Computed values

When As$_{12}$O$_{20}$Si in #82 is calculated with HSEsol, the unit cell volume (Z = 2) is 1158 Å³ and the volume per atom is 17.55 Å³. When WMoS4 in Pmmn is calculated with r2SCAN+D3(BJ), the unit cell volume (12 atoms) is 215.0 Å³ and the volume per atom is 17.92 Å³. We ran PET-OMAD-S+D3(BJ) (machine-learned potential) on CaCsH$_4$Rb in #107 and found that its unit cell volume is 282.6 Å³ and its number of atoms in the cell is 14. When Ba4PbO5 in I4 is calculated with GGA-PBEsol, the unit cell volume is 401.1 Å³ and the number of formula units Z is 2. When CdTiGa2 in P4/mmm is calculated with MACE-MPA-0 (machine-learned potential), the unit cell volume is 67.80 Å³ and the number of formula units Z is 1. When HfSSe$_7$V$_3$ in #8 is calculated with rVV10, the unit cell volume (Z = 2) is 523.5 Å³. We ran HSE on AgIn$_5$ in #140 and found that its unit cell volume is 605.6 Å³ and its number of formula units Z is 4. When Ir2PdZn3 in Cmmm is calculated with LDA, the unit cell volume (12 atoms) is 157.2 Å³ and the volume per atom is 13.10 Å³. We ran r2SCAN+SOC on ordered Ta$_{1.25}$Nb$_{0.75}$Pt in #107 and found that its unit cell volume (24 atoms) is 411.2 Å³. When Ag$_3$S$_4$Ti in #215 is calculated with mBEEF, the unit cell volume is 222.0 Å³ and the number of atoms in the cell is 8. We ran GGA-PBE on CdLi$_2$SiTe$_4$ in #82 and found that its unit cell volume is 507.5 Å³, its number of atoms in the cell is 16 and its volume per atom is 31.72 Å³. When Ba2Au4ZnGaIn2 in C222 is calculated with PET-MAD-S 1.6 (machine-learned potential), the unit cell volume is 494.9 Å³ and the number of atoms in the cell is 20. When epsilon-tricobalt nitride is calculated with r²SCAN (remark: doubtful), the unit cell volume is 76.11 Å³, the number of formula units Z is 2 and the volume per atom is 9.514 Å³. When SrNb2C2 in P2/m is calculated with GGA-PBEsol, the unit cell volume is 85.15 Å³ and the number of formula units Z is 1. When CHfV$_2$ in #129 is calculated with r²SCAN, the unit cell volume is 108.3 Å³ and the number of atoms in the cell is 8. We ran r²SCAN on KNbS2 in P-6m2 and found that its unit cell volume is 80.61 Å³ and its number of atoms in the cell is 4. We ran r2SCAN+rVV10 on AcRb$_2$Se$_4$U in #10 and found that its unit cell volume is 272.8 Å³ and its number of formula units Z is 1. When Li$_3$O$_3$Sb in #148 is calculated with r²SCAN, the unit cell volume (hexagonal axes) is 595.6 Å³ and the number of formula units Z is 6. We ran MACE-MPA-0 (machine-learned potential) on cesium hexachlorotantalate (CsTaCl$_6$) in #12 and found that its unit cell volume is 583.1 Å³ and its number of formula units Z is 2. We ran PET-OMat-S (machine-learned potential) on Cu2ZnSnSe4 in Pmm2 and found that its unit cell volume (Z = 1) is 191.5 Å³. We ran r²SCAN on Mo$_2$N$_3$Ti$_2$ in #139 and found that its unit cell volume (14 atoms) is 149.5 Å³. When Al$_3$GaPSb$_3$ in #38 is calculated with r2SCAN+D3(BJ), the unit cell volume is 425.7 Å³, the number of formula units Z is 2 and the volume per atom is 26.61 Å³. When HfN$_2$Zn in #166 is calculated with GAM, the unit cell volume (hexagonal axes) is 138.6 Å³, the number of formula units Z is 3 and the volume per atom is 11.55 Å³. When Bi$_2$FeHfO$_6$ in #14 is calculated with r²SCAN, the unit cell volume (Z = 2) is 262.3 Å³. We ran r2SCAN+rVV10 on AuCl$_2$Cs$_3$ in #71 and found that its unit cell volume is 512.5 Å³ and its number of atoms in the cell is 12. We ran GGA-PBEsol on MgTlO6I in P312 and found that its unit cell volume (Z = 1) is 111.3 Å³ and its volume per atom is 12.37 Å³. We ran GFN1-xTB (tight binding) on cadmium gallate (CdGa$_2$O$_4$) in #74 and found that its unit cell volume (28 atoms) is 332.2 Å³ and its volume per atom is 11.87 Å³. We ran PET-MAD-S 1.6 (machine-learned potential) on CSi$_3$ in #42 and found that its unit cell volume is 243.4 Å³, its number of atoms in the cell is 16 and its volume per atom is 15.21 Å³. We ran r²SCAN on In$_4$MgO$_8$Zn in #216 and found that its unit cell volume is 713.4 Å³ and its number of formula units Z is 4. We ran GGA-PBE on ordered Hf$_{0.5}$Zr$_{0.5}$ in #166 and found that its unit cell volume (hexagonal axes) is 137.4 Å³, its number of atoms in the cell is 6 and its volume per atom is 22.91 Å³. We ran PET-OMat-S (machine-learned potential) on Ga3Al2As5 in Imm2 and found that its unit cell volume is 474.0 Å³ and its number of formula units Z is 2. We ran GGA-PBEsol on ordered Ba$_{0.5}$Sr$_{0.5}$PO$_3$ in #8 and found that its unit cell volume is 302.6 Å³, its number of atoms in the cell is 20 and its volume per atom is 15.13 Å³.